First-principles data

- Mg2Cd2STe3 (space group Pmm2): r²SCAN-L volume of the conventional unit cell (8 atoms) 251.2 Å³